First-principles data

According to PBEsol, Pb3ZnSTe3 [Amm2] has a unit cell volume (16 atoms) of 494.6 Å³.
At the GFN1-xTB (tight binding) level, Pb4Se3Te [Cm] (remark: doubtful: the cells may differ in a second way, such as a distortion that only some of them made, so their differences needn't come from the stated change) shows a volume of the conventional unit cell (16 atoms) of 445.2 Å³.
At the r²SCAN+D4 level, IrSe2 [Pnma] shows a unit cell volume of 470.2 Å³ and a number of atoms in the cell of 24.
According to PBE, Ti2V2Si3Ge [Pm] has a cell volume of 115.4 Å³ and a number of atoms in the cell of 8.
At the PBE level, Na3InF6 [P21/c] shows a unit-cell volume of 285.4 Å³ and a number of atoms in the cell of 20.
At the r²SCAN+rVV10 level, FeMoO6Pb2 [I4mm] shows a unit-cell volume of 250.0 Å³ and a number of formula units Z of 2.
According to CHGNet 0.3.0 (machine-learned potential), layered perovskite Sr2RuO4 [I4/mmm] has a volume of the conventional unit cell of 197.0 Å³ and a number of formula units Z of 2.
According to GFN1-xTB (tight binding), Ge3Si [R-3m] has a unit cell volume (hexagonal axes) of 568.0 Å³ and a number of formula units Z of 6.
According to WC, Ga2MgTi [P4/mmm] has a conventional cell volume (Z = 1) of 64.78 Å³.
According to PBEsol, Hg3SSe2 [Cmc21] has a volume of the unit cell (24 atoms) of 667.6 Å³ and a volume per atom of 27.82 Å³.
According to r2SCAN, Ca4GaPd [C2/c] has a conventional cell volume of 718.6 Å³ and a number of atoms in the cell of 24.
According to PBE+D3(BJ), Li7NaO4 [P-43m] has a volume of the conventional unit cell of 104.9 Å³, a number of formula units Z of 1 and a volume per atom of 8.741 Å³.
At the r2SCAN level, Ca2IrNPd [P4/mmm] shows a unit cell volume (Z = 1) of 93.10 Å³.
At the r2SCAN level, Ge4Ni7Y3 [C2/m] shows a cell volume V of 423.9 Å³ and a number of atoms in the cell of 28.
At the r²SCAN+rVV10 level, HoS3Tl3 [P21/m] shows a unit cell volume (Z = 2) of 393.1 Å³ and a volume per atom of 28.08 Å³.
According to OFR2, γ-TiAl [P4/mmm] has a unit cell volume (Z = 1) of 31.72 Å³.
According to MACE-MPA-0 (machine-learned potential), Mg2Zn [R32] has a cell volume V (hexagonal axes) of 359.6 Å³ and a number of atoms in the cell of 18.
According to PBEsol, MgO6Sc2Si [R3] has a cell volume V (hexagonal axes, Z = 3) of 298.2 Å³.
According to HSEsol, Ga2MgSc3 [P4/mmm] has a unit cell volume of 116.7 Å³, a number of formula units Z of 1 and a volume per atom of 19.45 Å³.
At the HSE06+D3 level, Ho2S3 [Pnma] shows a conventional cell volume (Z = 4) of 403.2 Å³.
According to r2SCAN, CsHfNO [I212121] has a cell volume V (16 atoms) of 351.8 Å³.
At the r2SCAN level, rock-salt SeZn shows a volume of the conventional unit cell (Z = 4) of 150.2 Å³ and a volume per atom of 18.78 Å³.
At the r2SCAN level, N2STe2Y4 [C2/m] shows a unit cell volume of 437.0 Å³ and a number of formula units Z of 2.
According to r2SCAN, AmB2O6Sc [R-3] has a cell volume V (hexagonal axes) of 344.1 Å³, a number of formula units Z of 3 and a volume per atom of 11.47 Å³.
According to HSE06, GaIn2P3 [R3] has a unit cell volume (hexagonal axes) of 858.2 Å³ and a number of atoms in the cell of 36.
At the MACE-MPA-0 (machine-learned potential) level, Au3Ir3Mo2 [Pmmn] shows a volume of the conventional unit cell (Z = 2) of 254.2 Å³.
According to PBEsol, Au2LaPd [R3m] has a cell volume (hexagonal axes, 12 atoms) of 257.4 Å³.
According to MEAM (force field), L10 FePt has a unit cell volume of 26.67 Å³ and a number of atoms in the cell of 2.
According to r²SCAN+rVV10, Ag2F7Sn [C2/c] has a cell volume (Z = 4) of 670.8 Å³.
According to r²SCAN+rVV10, CsLuMgO3 [Cmcm] has a unit-cell volume of 372.5 Å³, a number of atoms in the cell of 24 and a volume per atom of 15.52 Å³.
At the SOGGA11 level, Al5Cu4Pt [P4/mmm] shows a unit cell volume (Z = 1) of 142.2 Å³.
According to PBE, ScBiAl2O6 [R3] has a unit cell volume (hexagonal axes, Z = 3) of 321.9 Å³ and a volume per atom of 10.73 Å³.